Computed values

K4Ni(N3)6·2H2O [P-1] was studied in hybrid DFT (HSE06), where its theoretical least direct gap equals 4.03 eV.
Within hybrid DFT (HSE06), rhombohedral In1 O2 Rb1 [R3̄m] is found to have a theoretical least direct gap of 3.82 eV, a theoretical band gap with spin-orbit coupling of 3.63 eV, a density of 6.23 g/cm³ and an energy above competing phases of -27 meV/atom.
Within hybrid DFT (HSE06), trigonal Li2 Rb1 Sb2 Sc1 [P3̄m1] is found to have a theoretical least direct gap of 1.08 eV, a theoretical band gap with spin-orbit coupling of 0.81 eV and a theoretical least direct gap with spin-orbit coupling of 0.86 eV.
Within hybrid DFT (HSE06), monoclinic B3 Ga2 Li2 O9 Rb1 [P2/c] is found to have a theoretical least direct gap of 5.93 eV and a theoretical band gap with spin-orbit coupling of 5.82 eV.
hexagonal F8 K3 Re1 [P6₃mc] was studied in hybrid DFT (HSE06), where its theoretical least direct gap equals 3.72 eV.
Within DFT (r2SCAN), monoclinic Cu2 Na3 O4 [P2₁/c] is found to have a theoretical least direct gap of 0.27 eV.
hexagonal Gd3 Li1 S7 Si1 [P6₃] was studied in hybrid DFT (HSE06), where its theoretical least direct gap equals 3.00 eV.
rhombohedral Er1 S2 Tl1 [R3̄m] was studied in hybrid DFT (HSE06) (remark: 4f levels left out), where its theoretical least direct gap equals 3.25 eV, its theoretical band gap with spin-orbit coupling equals 1.80 eV and its theoretical least direct gap with spin-orbit coupling equals 3.13 eV.
Within hybrid DFT (HSE06), rhombohedral Cd1 Cu1 S3 Sc1 [R3m] is found to have a theoretical least direct gap of 2.26 eV.
Within r2SCAN+rVV10, Cs2AgYBr6 [Fm-3m] is found to have a theoretical least direct gap of 4.17 eV.
orthorhombic Mn1 O4 Pu1 [Cmmm] was studied in hybrid DFT (HSE06), where its theoretical least direct gap equals 0.88 eV.
cotunnite-type BaBr₂ was studied in BLYP, where its theoretical least direct gap equals 4.39 eV.
rhombohedral Li8 O6 Pu1 [R3̄] was studied in hybrid DFT (HSE06), where its theoretical least direct gap equals 3.74 eV.
GeO [I4/m] was studied in hybrid DFT (HSE06), where its theoretical least direct gap equals 2.52 eV and its theoretical band gap with spin-orbit coupling equals 2.23 eV.
Within HISS, iridarsenite (IrAs₂) [P2₁/c] (structure relaxed at the r²SCAN level) is found to have a theoretical least direct gap of 1.92 eV.
Within r2SCAN+rVV10, tetragonal Ca1 Rb2 Sb2 Yb1 [P4̄m2] is found to have a theoretical least direct gap of 0.29 eV and a theoretical band gap with spin-orbit coupling of 0.00 eV.